Calculations on trigonal Cs₂TcF₆(0001) surface (space group P3̄m1, trigonal) (Cs-terminated, with 3 F beneath) with r2SCAN yield a surface relaxation Δz of the outer Cs atoms (relative to the slab center, outward positive) of -0.12 Å.
Calculations on orthorhombic RuIr₅ (space group Cmmm, orthorhombic) with r2SCAN (remark: metallic, and in good metals electrons carry most of the heat) yield a B/G of 1.52, a longitudinal speed of sound of 5.79 km/s, a transverse speed of sound of 3.43 km/s, an average sound velocity of 3.80 km/s, a ΘD of 468 K and a minimal lattice thermal conductivity (k_min) of 1.2 W/(m·K).
With r2SCAN+U+rVV10, we obtain for KCdVBr6 (space group C2/c) an energy above the convex hull of 37 meV atom⁻¹ and a density ρ of 3.97 g/cm^3.
With r2SCAN with HSE06 band edges, we obtain for largely disordered Pb on amorphous Al2O3 with 4.5 O/nm² between them (remark: a learned potential made the glass; doubtful) an EF − Ev at the interface of 3.337 eV.
With r2SCAN+rVV10, we obtain for Tl3SBr (space group C2/m) a conduction-band effective mass of 0.56 m₀.
Calculations on orthorhombic YCo₂RhB₂ (space group Cmmm, orthorhombic) with r2SCAN yield an EFG Vzz (Rh) of -7.28 ×10²¹ V/m², a rhodium electric field gradient (EFG) asymmetry parameter of 0.56, an EFG Vzz (B) of -0.28 ×10²¹ V/m², a boron electric field gradient (EFG) asymmetry parameter of 0.40, a magnitude of the B quadrupole coupling constant of 0.278 MHz and a highest B NQR frequency of 0.143 MHz.
With HSE06 + SOC, we obtain for n-type conduction in orthorhombic Ca₄BiNTe (space group Cmcm, orthorhombic) a Seebeck coefficient at 900 K and a carrier concentration of 1e+18 cm⁻³ of -493 μV K⁻¹, a Seebeck coefficient at 900 K and a carrier concentration of 1e+19 cm⁻³ of -314 μV K⁻¹ and a Seebeck coefficient at 900 K and a carrier concentration of 1e+20 cm⁻³ of -141 μV K⁻¹.
Calculations on tetragonal LiBaMgGaSiN₄ (space group I4̄, tetragonal) with r2SCAN+U, at the ground state's structure yield an estimated depth of the Ce³⁺ 5d level below the conduction band edge of 0.86 eV.